DFT results

## Ti2FePtSb2 in I-42d, #122
r2SCAN results
ΔE_hull: 0.0 meV/atom
atomization energy per atom: 4.83 eV atom⁻¹
calculated density: 8.93 g/cm3
formation energy E_f calculated with spin–orbit coupling (SOC): -0.686 eV atom⁻¹

## Fm-3m ScB12(100) on Fm-3m SrO(100)
r2SCAN+rVV10 with HSE06 band edges results
remark: this method failed a lab check: a barrier's change between two metals on one substrate
n-SBH: 0.676 eV
p-SBH: 4.10 eV

## LaCuAs2 in P4/nmm, #129
r2SCAN results
Im ε_inter at ħω = 0.5 eV: 30
Im ε_inter at ħω = 0.75 eV: 12
Im ε_inter at ħω = 1 eV: 9.0
Im ε_inter at ħω = 1.25 eV: 8.4
Im ε_inter at ħω = 1.5 eV: 7.4
Im ε_inter at ħω = 2 eV: 9.9

## FrMn4O8 in C2/m, #12
r2SCAN+U shifted to the HSE06 gap results
principal refractive index at 589 nm (axis nearly normal to the ab plane): 1.85
RI at 589 nm (along b): 2.27
refractive index at 589 nm for light polarized at 3° to a: 2.47

## Ba2LaPaO6 in Fm-3m
r2SCAN results
ΔH_f: -3.49 eV atom⁻¹

## a-Nb0.37Al0.35La0.28Ox
r2SCAN+rVV10 results
remark: a learned potential made the glass
mass density (ρ): 4.85 g/cm3

## Cu(111)/ZrS2 monolayer junction
r2SCAN+rVV10 results
rigid work of separation: 1.13 J/m^2
equilibrium interlayer distance d_eq: 2.18 angstrom
work function Φ of the contact: 4.91 eV
E_vac(with sheet) − E_vac(without sheet): 0.297 eV

## GeTeSe in Immm
r2SCAN+SOC results
remark: The undoped crystal's own electrons and holes change the coefficient by 10 μV/K or more up to 10²¹ per cm³ at 300 K, up to 10²¹ at 600 K and up to 10²¹ at 900 K, and the second set's often at heavier doping and lower temperature too. Those values hang on the overlap, and on giving electrons and holes the same relaxation time. r2SCAN can close a real gap
intrinsic electrical conductivity in the c direction divided by the relaxation time at 300 K: 42 ×10¹⁸ per Ω m s
intrinsic electrical conductivity in the c direction divided by the relaxation time at 600 K: 43 ×10¹⁸ per Ω m s
intrinsic electrical conductivity in the c direction divided by the relaxation time at 900 K: 45 ×10¹⁸ per Ω m s

## CsRb3Ag2Sb2 in Pm, #6
r2SCAN+rVV10 results
effective mass of electrons: 0.42 m0

## Na2PtC6N6 in P-31m, #162, +0.5% biaxial strain in the (0001) plane
HSE06+BSE results
lowest optically allowed excitonic transition energy: 5.428 eV
refractive index at 589 nm including excitonic effects: 1.698
lab value: unstrained Na2PtC6N6 (phase not stated): refractive index 1.549 (single crystal, least principal value)

## CdGexSi1−xP2 (x = 0.375) in I-42d, #122, random-alloy phase
HSE06 results
calculated band gap with SOC: 2.01 eV

## FrNaAg2Po2 in P-3m1
r2SCAN+rVV10 results
number of electrons in occupied 4d states per Ag atom: 9.9
mean energy of the filled silver 4d states measured from the valence band edge: -4.23 eV
number of electrons in occupied 6p states per Po atom: 5.0
mean energy of the filled polonium 6p states measured from the valence band edge: -2.16 eV